First-principles data

Compound, Symmetry, Functional, Remark, Result
H2S2Sr, "P-3m1, trigonal", DFT (LDA), -, volume of the unit cell 99.13 Å³; number of atoms in the cell 5; volume per atom 19.83 Å³
TiRuAl2, F-43m, vdW-DF-cx, -, volume of the unit cell (16 atoms) 230.4 Å³
KAlTe2, Pna21, HSEsol, -, volume of the unit cell (16 atoms) 568.5 Å³
Mg3NiO4, I4/mmm, r2SCAN+U, -, volume of the unit cell 148.2 Å³; number of formula units Z 2
AlCNbTi, "P-6m2, hexagonal", DFT (r2SCAN), -, volume of the unit cell (Z = 2) 113.2 Å³; volume per atom 14.15 Å³
CoNi3Si4, "Pm, monoclinic", CHGNet 0.3.0 (machine-learned potential), doubtful: it relaxed to a cell whose proportions differ from the given one's by over 8%, volume of the unit cell 96.33 Å³; number of formula units Z 1
AgSe2Y, "P-3m1, trigonal", DFT (r2SCAN), -, volume of the unit cell (Z = 1) 96.44 Å³
Hf2PtS6, "C2/m, monoclinic", rev-vdW-DF2, -, volume of the unit cell (Z = 2) 376.7 Å³